Calculations on GeScV (space group P4/nmm, #129) with r2SCAN yield a calculated band gap of 0.0 eV.
With HSE06, we obtain for L12 NbRu3 (space group Pm-3m) a volume of 14 Å³ per atom.
With r2SCAN, we obtain for V_Al⁰ (next to 12 Al, 1 Ru and 1 Y) in Al11RuY (space group P-1, #2) (26 atoms per supercell) a density of states within about 0.4 eV of the Fermi level of 0.368 states/eV per atom.
With r2SCAN, we obtain for AgCaF8Li2 (space group C2/m, #12) a distance to the next valence band of its spin of 0.00 eV.
Calculations on InMgPd (space group I4mm, #107) with r2SCAN yield a colour CIELAB (L*) of 79, a colour CIELAB (a*) of 3, a colour CIELAB (b*) of -1 and a colour CIELAB (C*) of 3.
With r2SCAN, we obtain for CsFeN3U (space group P2_1/m, #11) an electron mass (along b) of 7.2 m_e, an electron mass (at 15° from the normal to the ab plane) of 16 m_e and an electron mass (at 15° from a) of 38 m_e.
With r2SCAN, we obtain for YMg2Ru (space group Cmcm) (remark: metallic, and in good metals electrons carry most of the heat) a bulk over shear modulus of 2.28, a longitudinal sound speed of 4.86 km/s, a transverse sound speed of 2.55 km/s, a mean sound speed of 2.86 km/s, a Debye temperature of 307 K and a minimum lattice thermal conductivity of 0.72 W/(m K).
Calculations on scheelite O4SrW with HSE06 yield a calculated band gap of 6.2 eV.
With r2SCAN, we obtain for Si2Ta2Zr (space group P4/mbm, #127) a volume of 16 Å³ per atom.
With r²SCAN with HSE06 band edges, we obtain for an Au contact on CdS(0001) (remark: this method failed a lab check: a barrier's change between two contacts on one III–V crystal; this method failed a lab check: a barrier's change between two nitrides or other such compounds on Si or Ge) an electron barrier of 0.85 eV and a hole barrier of 1.31 eV. Experimentally, Au on CdS has a Schottky barrier for electrons of 0.78 eV (n-type).
With r²SCAN with HSE06 band edges, we obtain for F_O in GeO5Sr3 (space group P4/ncc, #130) (Wyckoff position 4c at (0.25, 0.25, 0.21), growth conditions giving the defect its lowest formation energy) a formation energy with Fermi level at valence band top (charge +1) of -2.90 eV and a formation energy with Fermi level at valence band top (charge -1) of 5.48 eV.
With r²SCAN+rVV10, we obtain for the (11-23) facet of BF7S (space group R3, #146) a surface energy of 0.2 J/m².
Calculations on KCeAuS3 (space group Cmcm) with r²SCAN+rVV10 yield a field gradient Vzz (K) of -0.60 ×10²¹ V/m², a field gradient's asymmetry (K) of 0.29, a quadrupole coupling size (K) of 0.871 MHz, a highest NQR line (K) of 0.442 MHz, a field gradient Vzz (Ce) of 8.39 ×10²¹ V/m² and a field gradient's asymmetry (Ce) of 0.22.
Calculations on AgGa3Sr4 (space group Pmm2, #25) with r2SCAN yield a states at the Fermi level of 0.85 per eV per atom.
With r2SCAN, we obtain for F6HgLiNa2 (space group P1, #1) an electrons per atom (filled shells, Hg 5d) of 9.5, a band centre from the valence band top (filled shells, Hg 5d) of -5.12 eV, an electrons per atom (filled shells, F 2p) of 5.7 and a band centre from the valence band top (filled shells, F 2p) of -2.19 eV.
Calculations on KCo2Se2 (space group I4/mmm) with r2SCAN yield a bulk modulus of 42 GPa.